DFT results

Task: estimate the r²SCAN+rVV10 result for Sr2MgBiSb (Cmc21).
Answer: Vzz(Mg) -0.88 ×10²¹ V/m², ηQ(Mg) 0.86, Mg NQCC (absolute value) 4.26 MHz, maximum magnesium nuclear quadrupole resonance (NQR) frequency 1.15 MHz, Vzz(Bi) -22.6 ×10²¹ V/m² and ηQ(Bi) 0.95

Task: estimate the r2SCAN result for cubic LiSr2MnH6 (Fm-3m).
Answer: cohesive energy of the solid 2.73 eV atom⁻¹ and mass per unit volume 3.87 g/cm3

Task: estimate the r²SCAN+rVV10 result for amorphous La61Y39 oxide (remark: a learned potential made the glass).
Answer: glass-limit thermal conductivity at room temperature from Cahill's formula 0.73 W/m·K, Cahill minimum lattice thermal conductivity κ_min at high temperature 0.79 W/m·K, vL 4.58 km/s and S-wave velocity 2.30 km/s

Task: estimate the r2SCAN result for tetragonal Ca2Pt3InGa4 (P-4m2).
Answer: computed band gap including spin-orbit coupling 0.00 eV

Q: What does r²SCAN shifted to the HSE06 gap give for monoclinic Ga2Se2S (Cc)?
A: The computed absorption onset relative to the band gap is 0.13 eV, the absorption threshold for vertical transitions at α = 10 μm⁻¹ is 3.60 eV, the coefficient of direct absorption for 589 nm light is 0.00 per μm and the photovoltaic efficiency limit of a 0.5 μm film from direct optical transitions is 8.3 %.

Task: estimate the r²SCAN+rVV10 result for the monoclinic Cd2Ge2As3P(11-1) surface (C2) (terminated by P over CdGe, from the bulk band edges).
Answer: surface electron affinity χ 4.60 eV

Task: estimate the r2SCAN result for cubic Lu3Os3Ga8Sb (Pm-3m).
Answer: mass per unit volume 11.43 g/cm3, E_hull (compound itself excluded from the hull) 23 meV per atom, cohesive energy of the solid 4.72 eV atom⁻¹ and DOS at EF 0.19 per eV per atom

Task: estimate the r²SCAN with HSE06 band edges result for Al_C in o-MgB12C2.
Answer: triple donor level (3+/2+) above Ev 0.45 eV, triple donor level (3+/2+) below Ec 2.49 eV, double donor level (2+/1+) above Ev 0.78 eV and double donor level (2+/1+) below Ec 2.16 eV

Q: What does r²SCAN with spin–orbit coupling give for monoclinic Mg2Ge3O8 (C2/m)?
A: The valence-band spin-splitting energy is 0.00 meV, the spin-splitting coefficient αVB is 0.00 eV Å, the SOC-induced conduction-band spin splitting is 0.00 meV and the linear spin-splitting coefficient of the conduction band is 0.00 eV Å.

Task: estimate the HSE06 result for orthorhombic Y2W3O12 (Pbcn).
Answer: computed min. direct gap 6.23 eV

Q: What does HSE06 give for Ca4Sn3O10 (I4/mmm)?
A: The E_f is -2.29 eV atom⁻¹.

Task: estimate the r²SCAN+rVV10 result for body-centered cubic Na (111) on orthorhombic ZrPtGe (101).
Answer: separation work 1.48 J/m2, shortest nearest-neighbour distance across the interface 2.78 Å and Φ(Na) − Φ(ZrPtGe) -1.96 eV

Q: What does r2SCAN give for the orthorhombic Ti9Se2(100) surface (Pbam) (terminated by a half-occupied layer of Ti over a half-occupied layer of Ti, a half-occupied layer of Ti, a half-occupied layer of Ti and Se)?
A: The work function φ is 3.43 eV.

Task: estimate the r2SCAN result for orthorhombic Ca3LaIr (Cmcm).
Answer: mass per unit volume 4.21 g/cm3, E_hull (compound itself excluded from the hull) 53 meV per atom, cohesive energy of the solid 3.76 eV atom⁻¹ and DOS at EF 0.87 per eV per atom

Task: estimate the r²SCAN+U result for monoclinic Y2NiRuO6 (P21/c) (at 600 kelvin).
Answer: median free path ℓ of the phonons that carry heat 19 nm, thermal-conductivity-weighted median phonon group velocity 3.1 km/s and median heat-carrier lifetime 4.8 ps

Task: estimate the r2SCAN result for triclinic SrCa2Si3O9 (P-1).
Answer: formation energy relative to the convex hull 2 meV per atom, cohesive energy of the solid 6.31 eV atom⁻¹ and mass per unit volume 3.43 g/cm3

Q: What does HSE06 give for F_S in tetragonal BiGa2S4 (P4/nnc)?
A: The transition level (1+/1-) above Ev is 2.20 eV and the transition level (1+/1-) below Ec is 1.10 eV.

Q: What does r2SCAN give for orthorhombic TaMo2B4 (Immm)?
A: The 44 component of the elastic stiffness tensor in Voigt notation is 240 GPa, the 55 component of the elastic stiffness tensor in Voigt notation is 230 GPa and the 66 component of the elastic stiffness tensor in Voigt notation is 258 GPa.

Task: estimate the r²SCAN+U result for rhombohedral Ag6NiF12 (R-3).
Answer: magnetisation μ0M 0.087 T and electron spin polarisation at εF -100 %

Q: What does r2SCAN give for CeNiAl (P-62m)?
A: The computed bandgap energy is 0.00 eV.

Task: estimate the PET-OMat-S (machine-learned potential) result for MgMn2Hg2Te5 (Imm2).
Answer: E_f -0.28 eV atom⁻¹

Task: estimate the r2SCAN result for Y6CO2N3 (C2/m).
Answer: interband contribution to ε2 at 3 eV 2.7 and interband contribution to ε2 at 5 eV 3.9

Task: estimate the r²SCAN+rVV10 result for the monoclinic Ag2HgGeTeSe3(11-1) surface (Cm) (remark: perhaps lowered by a distortion).
Answer: specific surface energy 0.38 J/m2

Task: estimate the PBEsol result for Mg3AsCl3 (Pm).
Answer: speed of sound (shear waves, polycrystal) 1.786 km/s and elastic-constant Debye temperature TD 195.3 K

Q: What does r2SCAN give for Cs2SnSe3 (C2/m)?
A: The computed bandgap energy is 2.24 eV.

Task: estimate the MS-PBEl result for rhombohedral Pb4ZnS2Se3 (R-3m).
Answer: hole effective mass mh* harmonically averaged over directions 0.139 mₑ

Task: estimate the Boltzmann equation in r²SCAN result for orthorhombic Rb2Zn5As4 (Cmcm) (temperature: 300).
Answer: κl,avg (300 K, phonon BTE, r2SCAN) 1.45 W/m·K, lattice thermal conductivity along the least conductive direction at room temperature (BTE, r2SCAN) 1.10 W/m·K, κL anisotropy (max/min) at room temperature from the r²SCAN phonon BTE 1.50, average phonon linewidth-to-frequency ratio at room temperature from the Boltzmann transport equation with r2SCAN 4.83 % and proportion of κL due to wave-like phonon tunnelling at room temperature (Boltzmann equation, r2SCAN) 18.98 %

Task: estimate the rVV10 result for monoclinic C2HgN2Te2 (P21/c).
Answer: E_f 0.42 eV atom⁻¹

Q: What does PBEsol give for tetragonal NpB6 (P4/mmm)?
A: The length of lattice vector a is 4.054 Å, the lattice constant c is 4.056 Å, the mass per unit volume is 7.522 g/cm3 and the average nearest-neighbor distance ⟨dNN⟩ is 1.799 Å.

Task: estimate the r2SCAN result for tetragonal FrRb4Au5 (P4/mmm).
Answer: E_f -0.30 eV atom⁻¹

Task: estimate the r2SCAN result for the orthorhombic La3Al2(011) surface (Imm2).
Answer: specific surface energy 0.87 J/m2

Task: estimate the r2SCAN result for orthorhombic V12MoAu3 (Pmmm).
Answer: maximum local spin magnetic moment μ_spin within a sphere 1.20 Bohr magnetons